Simulation summary

compound & symmetry & theory & remark & result \\
\hline
monoclinic CoPtNi2Si4 & Pm, no. 6 & SevenNet-l3i5 (machine-learned potential) & - & conventional cell volume 102.4 Å³; number of formula units Z 1 \\
awaruite (Ni3Fe) & - & MACE-MPA-0 (machine-learned potential) & - & conventional cell volume (4 atoms) 44.64 Å³ \\
rhombohedral Ca3La2W2O12 & R-3, no. 148 & DFT (PBE) & - & volume of the conventional unit cell (hexagonal axes) 772.9 Å³; number of formula units Z 3 \\
Ta3Cu2Al3 & P3m1 & DFT (PBEsol) & - & conventional cell volume (Z = 1) 129.7 Å³ \\
AlBN2 & P-6m2 & DFT (LDA) & - & unit cell volume 47.75 Å³; number of atoms in the cell 4 \\
V11S16 & P-1 & DFT (r2SCAN) & - & unit-cell volume (Z = 1) 460.6 Å³ \\
rhombohedral Ta2PtTi3 & R-3m, no. 166 & EAM (force field) & - & volume of the conventional unit cell (hexagonal axes, Z = 3) 321.5 Å³; volume per atom 17.86 Å³ \\
monoclinic ordered Ga2AsBr0.5Cl0.5 & Pm, no. 6 & DFT (LDA) & - & unit cell volume (8 atoms) 208.1 Å³ \\
monoclinic HfZr2Se3Te3 & Cm, no. 8 & r²SCAN+D3(BJ) & - & unit cell volume 512.4 Å³; number of formula units Z 2 \\
rhombohedral Y2Ni2Se & R-3m, no. 166 & DFT (r2SCAN) & - & volume of the unit cell (hexagonal axes) 304.0 Å³; number of formula units Z 3 \\
monoclinic Sc4Te4Se & C2/m, no. 12 & r²SCAN+rVV10 & - & conventional cell volume (18 atoms) 469.8 Å³ \\
Rb3IrO2 & Pnnm & r²SCAN+rVV10 & - & unit cell volume 296.5 Å³; number of formula units Z 2 \\
hexagonal Li5Ni & P-62m, no. 189 & DFT (r2SCAN) & - & volume of the unit cell 92.94 Å³; number of formula units Z 1 \\
triclinic CdPd7BrF15 & P1, no. 1 & r²SCAN0 & - & volume of the conventional unit cell 318.2 Å³; number of formula units Z 1; volume per atom 13.26 Å³ \\
monoclinic ScCuSeS & Cm, no. 8 & vdW-DF2 & - & unit cell volume 515.4 Å³; number of atoms in the cell 24 \\
NiI2 & Pnnm & r²SCAN+rVV10 & - & unit cell volume 169.3 Å³; number of formula units Z 2 \\
cubic silicon tetraiodide (SiI4) & Pa-3, no. 205 & DFT (PBE) & - & unit cell volume (Z = 8) 2258 Å³ \\
Ni3Pd13Te2 & C2/m & DFT (r2SCAN) & - & unit cell volume (Z = 2) 545.8 Å³ \\
orthorhombic Ba2EuMg3Cu3 & Amm2, no. 38 & DFT (PBE) & - & volume of the unit cell (Z = 2) 491.4 Å³ \\
monoclinic HfWSi2C4 & Cm, no. 8 & DFT (PBEsol) & - & volume of the unit cell (Z = 2) 194.5 Å³ \\
InLi3Se2 & Cmme & DFT (PBEsol) & - & cell volume (Z = 4) 701.1 Å³ \\
orthorhombic CuBiO2 & Immm, no. 71 & SevenNet-0 (machine-learned potential) & - & unit cell volume 271.0 Å³; number of formula units Z 4 \\
orthorhombic PtNiGe2 & Pmn21, no. 31 & CHGNet 0.3.0 (machine-learned potential) & doubtful: it relaxed to a cell whose proportions differ from the given one's by over 8% & unit cell volume (Z = 2) 128.0 Å³; volume per atom 16.01 Å³ \\
tetragonal Ni5AuIn2 & I4/mmm, no. 139 & HISS & doubtful & cell volume 238.6 Å³; number of atoms in the cell 16 \\